With r²SCAN+rVV10, we obtain for BiPoI (P$\bar{3}$m1, trigonal) a heat of formation of -0.3 eV atom⁻¹.

With PET-OMat-S (machine-learned potential), we obtain for monoclinic cobalt diantimonide a heat of formation of -0.2 eV atom⁻¹. Experiment gives it a formation enthalpy of -54 kJ/mol (298 K).

Calculations on K$_{2}$NaIF$_{2}$ (P2$_{1}$/m, monoclinic) with DFT (r2SCAN) yield a heat of formation of -2.4 eV atom⁻¹.

With DFT (r2SCAN), we obtain for TaMo (Pm-3m) a heat of formation of -0.2 eV atom⁻¹.

Calculations on ZnCdV2O7 (C2) with DFT (PBE) yield a heat of formation of -1.9 eV atom⁻¹.

With DFT (r2SCAN), we obtain for NiRhAl$_{2}$ (P4/mmm, tetragonal) a heat of formation of -0.9 eV atom⁻¹.

Calculations on RbTl$_{2}$TaS$_{4}$ (I$\bar{4}$2m, tetragonal) with DFT (r2SCAN) yield a heat of formation of -1.0 eV atom⁻¹.

With r²SCAN+rVV10, we obtain for CaSn$_{3}$F$_{8}$ (Ia$\bar{3}$, cubic) a heat of formation of -2.9 eV atom⁻¹.

Calculations on Ta$_{2}$NbRu (Fm$\bar{3}$m, cubic) with DFT (r2SCAN) yield a heat of formation of -0.3 eV atom⁻¹.

Calculations on Bi$_{2}$Ge$_{7}$Te$_{10}$ (R3m, rhombohedral) with r²SCAN+rVV10 yield a heat of formation of -0.1 eV atom⁻¹.

With DFT (PBE), we obtain for CuSn$_{3}$ (P4/mmm, tetragonal) a heat of formation of 0.1 eV atom⁻¹.

With DFT (PBEsol), we obtain for NiRh (P4/mmm, tetragonal) a heat of formation of 0.1 eV atom⁻¹.